Calculated properties

Task: estimate the DFT-PBEsol result for Li₇Mn₄CoO₁₂ (lithium manganese cobalt oxide) (C2, no. 5) (remark: not the ground state).
Answer: magnetic moment 13.81 μB/formula unit

Task: estimate the r²SCAN+rVV10 result for Rb2Lu2HfO6 (Cm).
Answer: total spin moment 0.00 μB per formula unit

Task: estimate the DFT-r2SCAN result for NaWO₃ (sodium tungsten oxide) (R3̄c, no. 167).
Answer: magnetic moment 0.00 μB per formula unit

Q: What does r²SCAN+rVV10 give for N2S3O5 (P21/c)?
A: The net magnetic moment is 0.00 μB/formula unit.

Q: What does DFT-r2SCAN give for CoCu7 (Fm-3m)?
A: The magnetic moment per formula unit is 0.00 μB.

Q: What does DFT (LDA) give for SrIrFeB2 (I-4m2)?
A: The net moment per formula unit is 0.34 μB.

Task: estimate the DFT-r2SCAN result for Ni₁₁BeGe₄ (nickel beryllium germanide) (I4/mmm, no. 139).
Answer: net moment per formula unit 0.00 μB

Task: estimate the HISS result for ReFeRhGe (F-43m) (remark: another spin order may be lower).
Answer: magnetic moment per formula unit 4.10 μB

Task: estimate the DFT-r2SCAN result for intermetallic V₇Co₆ (R3̄m, no. 166).
Answer: M_tot 0.00 μB per formula unit

Task: estimate the DFT-r2SCAN result for NdPt3Be2 (P6/mmm) (remark: 4f moments left out).
Answer: magnetic moment 0.00 μB per formula unit

Q: What does r²SCAN+rVV10 give for B2O2S (I41/amd)?
A: The total magnetic moment is 0.00 μB per formula unit.

Task: estimate the DFT-r2SCAN result for Pr₂Ti₂O₅S₂ (I4/mmm, no. 139) (remark: 4f moments left out).
Answer: total spin moment 0.00 μB/formula unit

Q: What does DFT-HSE06 give for La₁₁In₂₀SbO₄₈ (F222, no. 22)?
A: The net magnetic moment per f.u. is 0.00 Bohr magnetons.

Task: estimate the r²SCAN+rVV10 result for Mn₂OSe (Fdd2, no. 43).
Answer: magnetic moment 0.00 μB per formula unit

Task: estimate the DFT-HSE06 result for intermetallic TiNiPt₅ (P4/mmm, no. 123) (remark: another spin order may be lower).
Answer: total spin moment per formula unit 2.78 μB

Task: estimate the DFT-r2SCAN result for intermetallic Er₃Ni₇Be₂ (R3̄m, no. 166) (remark: 4f moments left out).
Answer: net magnetic moment 0.00 μB per formula unit

Q: What does DFT (LDA) give for FeNiSi (iron nickel silicide) (P6₃/mmc, no. 194) (remark: other calculations of this phase find no net moment)?
A: The magnetic moment is 1.24 μB/formula unit.

Q: What does DFT-r2SCAN give for Ag2NbO3 (P4/mmm)?
A: The magnetic moment is 0.00 μB per formula unit.

Q: What does r²SCAN+rVV10 give for Cu₂B₂SeS₃ (C2, no. 5)?
A: The net moment is 0.00 μB/formula unit.

Task: estimate the DFT-r2SCAN result for Sc2PdAl3 (P63/mmc).
Answer: net magnetic moment 1.03 μB/formula unit

Q: What does DFT-r2SCAN give for LiCaSb (lithium calcium antimonide) (Pnma, no. 62)?
A: The net moment per formula unit is 0.00 μB.

Q: What does r²SCAN+rVV10 give for NaLiV2O6 (C2/c)?
A: The magnetic moment is 0.00 μB per formula unit.

Q: What does DFT-r2SCAN give for NbReSi (P-62m)?
A: The magnetic moment is 0.00 μB per formula unit.

Q: What does DFT-PBEsol give for Co₃Ge₂ (cobalt germanide) (P6̄m2, no. 187) (remark: other calculations of this phase find no net moment)?
A: The magnetic moment per formula unit is 1.92 μB.

Task: estimate the DFT-r2SCAN result for intermetallic Ba₆Mg₇ (R3̄m, no. 166).
Answer: magnetic moment 0.00 μB per formula unit

Q: What does DFT-r2SCAN give for Zr2TaC2Sb2 (R-3m)?
A: The net magnetic moment is 0.00 μB/formula unit.

Task: estimate the r²SCAN+U result for FeTi₂(PO₄)₃ (R3̄c, no. 167).
Answer: magnetic moment 5.00 μB per formula unit

Task: estimate the v2-sregTM result for intermetallic TiW₂Mo₃Co₇ (R3m, no. 160) (remark: another spin order may be lower).
Answer: total magnetic moment per formula unit 3.08 μB

Task: estimate the DFT-r2SCAN result for intermetallic La₁₂Ni₆Pb (Im3̄, no. 204).
Answer: magnetic moment 0.00 μB/formula unit

Q: What does r²SCANh give for Bi8Ga14HfRuO36 (P2)?
A: The magnetic moment per formula unit is 0.00 μB.

Task: estimate the HSE06+D3 result for Bi₄GeTe₆S (P3̄m1, no. 164).
Answer: magnetic moment 0.00 μB/formula unit

Task: estimate the DFT-r2SCAN result for diiridium phosphide (Ir₂P) (Fm3̄m, no. 225).
Answer: total spin moment per formula unit 0.00 μB